Calculated properties

HSE06 run on quartz-type germania finished: unit-cell volume = 126.7 Å³, number of formula units Z = 3
MACE-MPA-0 (machine-learned potential) run on AlCo2Mo (space group Fm-3m) finished: unit cell volume = 199.9 Å³, number of atoms in the cell = 16
MACE-MPA-0 (machine-learned potential) run on MgSc5Ni4 (space group P4/mmm) finished: conventional cell volume (10 atoms) = 174.8 Å³
MACE-MPA-0 (machine-learned potential) run on Cd8AuAg3Ti4 (space group I4/mmm) finished: unit-cell volume (32 atoms) = 617.6 Å³, volume per atom = 19.30 Å³
PBEsol run on In3PAsSb (space group Cm) finished: unit cell volume (12 atoms) = 347.8 Å³
PBEsol run on VNbO4 (space group Pmn21) finished: cell volume (12 atoms) = 130.6 Å³
PBE run on Ir2Mn5Mg (space group Amm2) (remark: doubtful) finished: unit-cell volume = 213.4 Å³, number of atoms in the cell = 16
r²SCAN run on Sr3SnSe2S2 (space group Fmm2) finished: cell volume = 922.2 Å³, number of atoms in the cell = 32
PET-OMat-S+D3(BJ) (machine-learned potential) run on CdB2H8 (space group P42nm) finished: volume of the unit cell = 205.7 Å³, number of formula units Z = 2, volume per atom = 9.348 Å³
r2SCAN-L run on InSc4YN6 (space group P-3m1) finished: unit-cell volume (Z = 1) = 145.6 Å³
PBE+U run on Cr2VSrO7 (space group Pmmn) finished: unit cell volume = 316.1 Å³, number of formula units Z = 2, volume per atom = 14.37 Å³
r2SCAN+rVV10 run on Cs2SbBr5 (space group Pnma) finished: unit cell volume = 1218 Å³, number of atoms in the cell = 32
PBE run on RuLu (space group Pm-3m) finished: volume of the unit cell = 37.20 Å³, number of formula units Z = 1
AM05 run on PbCd3Te4 (space group Amm2) finished: volume of the conventional unit cell = 608.2 Å³, number of atoms in the cell = 16, volume per atom = 38.01 Å³
r2SCAN+rVV10 run on HfCu2 (space group P6/mmm) finished: unit cell volume = 43.79 Å³, number of formula units Z = 1
r²SCAN run on Zn5TeS4 (space group I-4) finished: unit cell volume = 422.8 Å³, number of formula units Z = 2, volume per atom = 21.14 Å³
PBE run on hafnium silicate (HfSiO4) (space group P21/c) finished: unit cell volume (12 atoms) = 123.0 Å³
MACE-MPA-0 (machine-learned potential) run on SrCaO4 (space group I422) finished: unit cell volume = 157.1 Å³, number of formula units Z = 2, volume per atom = 13.09 Å³
r²SCAN run on Cd4ZnF10 (space group R-3m) finished: cell volume V (hexagonal axes, 45 atoms) = 563.0 Å³
MACE-MPA-0 (machine-learned potential) run on zirconium cobalt hydride (ZrCoH3) (space group Cmcm) finished: unit cell volume (Z = 4) = 157.0 Å³
PBEsol run on Zn3MgO4 (space group Pmmm) finished: conventional cell volume = 77.28 Å³, number of formula units Z = 1
SOGGA run on Ag3LaSb2 (space group P-3m1) finished: cell volume V (6 atoms) = 134.0 Å³, volume per atom = 22.33 Å³
PBEsol run on zinc metatitanate (ZnTiO3) (space group Imma) finished: cell volume V (20 atoms) = 201.7 Å³
PBEsol run on Ag2RbKO4 (space group Amm2) finished: unit cell volume = 319.9 Å³, number of atoms in the cell = 16